Simulation summary

Sr2AgAu6Zn in C2/m, No. 12 by r2SCAN => ε″ (interband, 3 eV) 6.2, ε″ (interband, 5 eV) 4.5